Q: What does HSE06+D3(BJ) give for Mo2W2ReS9Te (space group Cm, monoclinic)?
A: The conventional cell volume is 523.5 Å³ and the number of atoms in the cell is 30.

Q: What does r2SCAN+U give for MnVO4 (space group P-1, triclinic)?
A: The conventional cell volume (12 atoms) is 121.8 Å³.

Task: estimate the r²SCAN result for Ag2Zn3O4 (space group P1, triclinic).
Answer: unit-cell volume (72 atoms) 955.4 Å³

Q: What does r²SCAN give for magnesium chromite (space group Fd-3m, cubic)?
A: The cell volume V (Z = 8) is 578.5 Å³.

Q: What does r2SCANh give for BiHfSbO6 (space group P312, trigonal)?
A: The cell volume V is 123.7 Å³ and the number of formula units Z is 1.

Task: estimate the PBEsol result for AGS (space group Pmn2_1, orthorhombic).
Answer: conventional cell volume 171.8 Å³, number of atoms in the cell 8 and volume per atom 21.47 Å³

Q: What does r²SCAN give for ThCr2Si2-type BaPd2As2?
A: The volume of the conventional unit cell is 212.8 Å³ and the number of atoms in the cell is 10.

Task: estimate the r²SCAN result for Na3PSe3S (space group R3m, rhombohedral).
Answer: volume of the unit cell (hexagonal axes, 24 atoms) 570.0 Å³ and volume per atom 23.75 Å³

Task: estimate the MACE-MPA-0 (machine-learned potential) result for Pb5Hg2Se2Te5 (space group R3m, rhombohedral).
Answer: conventional cell volume (hexagonal axes) 1360 Å³ and number of formula units Z 3

Task: estimate the PBE result for MnP-type vanadium monoarsenide.
Answer: volume of the conventional unit cell (Z = 4) 122.9 Å³

Q: What does PET-OMat-S+D3(BJ) (machine-learned potential) give for ordered Sn0.75Si0.25O2 (space group R-3, rhombohedral)?
A: The volume of the unit cell (hexagonal axes) is 369.7 Å³ and the number of atoms in the cell is 36.

Q: What does HSE06 give for BaV4O8 (space group C2/m)?
A: The unit cell volume is 378.0 Å³ and the number of formula units Z is 2.

Q: What does MACE-MPA-0 (machine-learned potential) give for MnFeNi4 (space group Pmmm)?
A: The conventional cell volume (6 atoms) is 68.80 Å³ and the volume per atom is 11.47 Å³.

Q: What does r²SCAN give for SrAuGe (space group P-6m2, hexagonal)?
A: The conventional cell volume (Z = 1) is 75.87 Å³.

Task: estimate the r²SCAN result for Hf3CdN (space group Pm-3m, cubic).
Answer: conventional cell volume 87.15 Å³ and number of formula units Z 1

Q: What does rev-vdW-DF2 give for yttrium hexaboride (space group Pm-3m, cubic)?
A: The unit cell volume (Z = 1) is 68.25 Å³.

Q: What does B3LYP give for Na2Ta4O11 (space group R-3c, rhombohedral)?
A: The cell volume V (hexagonal axes, 102 atoms) is 1254 Å³ and the volume per atom is 12.29 Å³.

Q: What does PBEsol give for YMnRuSi2 (space group I-4m2, tetragonal) (remark: doubtful: it relaxed to a cell whose proportions differ from the given one's by over 8%)?
A: The cell volume (10 atoms) is 158.2 Å³.

Q: What does PBE give for NiFe (space group Cmmm)?
A: The cell volume (12 atoms) is 136.2 Å³ and the volume per atom is 11.35 Å³.

Task: estimate the PBEsol result for Bi3InGa2N6 (space group P3m1, trigonal).
Answer: volume of the conventional unit cell (12 atoms) 194.0 Å³

Task: estimate the r²SCAN result for Dy3Cu3Sb4 (space group I-43d, cubic).
Answer: unit cell volume (40 atoms) 867.2 Å³

Q: What does PET-OMat-S (machine-learned potential) give for La2PdGa (space group P4/mmm, tetragonal)?
A: The volume of the conventional unit cell (4 atoms) is 104.0 Å³ and the volume per atom is 25.99 Å³.

Task: estimate the PBEsol result for Sc3PtGa2Al3 (space group P-62m).
Answer: unit cell volume 156.1 Å³ and number of atoms in the cell 9

Q: What does HSE06 give for AgBe2InTe4 (space group I-42m, tetragonal)?
A: The cell volume V (16 atoms) is 445.0 Å³ and the volume per atom is 27.81 Å³.

Task: estimate the r²SCAN result for K2SiF2Cl4 (space group C2/m, monoclinic).
Answer: volume of the conventional unit cell 408.5 Å³ and number of atoms in the cell 18

Q: What does rev-vdW-DF2 give for Mg2Ga2S5 (space group P-3m1)?
A: The unit cell volume is 182.4 Å³ and the number of formula units Z is 1.

Task: estimate the SevenNet-0 (machine-learned potential) result for PdNiSi2 (space group Pmn21) (remark: doubtful: it relaxed to a cell whose proportions differ from the given one's by over 8%).
Answer: unit cell volume 108.3 Å³ and number of formula units Z 2

Task: estimate the SevenNet-l3i5 (machine-learned potential) result for PbCdSb4O12 (space group P-31m, trigonal).
Answer: unit cell volume (Z = 1) 258.7 Å³ and volume per atom 14.37 Å³

Q: What does r²SCAN give for CsTl2LuF6 (space group R3, rhombohedral)?
A: The volume of the unit cell (hexagonal axes, 30 atoms) is 629.7 Å³.

Q: What does PBEsol give for YSc2N3 (space group I4/mmm)?
A: The cell volume V is 147.5 Å³, the number of atoms in the cell is 12 and the volume per atom is 12.29 Å³.

Task: estimate the LDA result for 1T-tantalum(IV) selenide.
Answer: unit-cell volume 61.00 Å³, number of atoms in the cell 3 and volume per atom 20.33 Å³

Q: What does r²SCAN give for Cs2Ga2Bi2O (space group C2/m, monoclinic)?
A: The unit cell volume (Z = 2) is 454.9 Å³.